Simulation summary

crystal	symmetry	method	result
V2W10O33	P-1	HSE06 hybrid DFT	volume of the unit cell 613.4 Å³; number of atoms in the cell 45
Ga₄AsN₃	P4̄3m, No. 215	PET-OMat-S (machine-learned potential)	unit-cell volume 115.0 Å³; number of formula units Z 1; volume per atom 14.37 Å³
Cs₂K₂Mg₄Sb₃As	I4mm, No. 107	GGA-PBEsol	volume of the conventional unit cell 781.1 Å³; number of formula units Z 2
Hg4SSe2Te	R3m	Stillinger-Weber (force field)	unit cell volume (hexagonal axes) 685.8 Å³; number of formula units Z 3